tetragonal Fe2B (space group I4/mcm, no. 140) by r2SCAN → percent change in lattice parameter a per 1% change in volume 0.31, percent change in lattice parameter c per 1% change in volume 0.38
ZrW4Mo5 (space group P4/mmm, no. 123) by r2SCAN (remark: metallic, and in good metals electrons carry most of the heat) → bulk/shear modulus ratio 2.11, longitudinal speed of sound 5.59 km s⁻¹, transverse elastic wave velocity vt 3.02 km s⁻¹, average sound speed v_avg 3.37 km s⁻¹, Debye temperature θD 396 K, minimal lattice thermal conductivity (k_min) 1.0 W m⁻¹ K⁻¹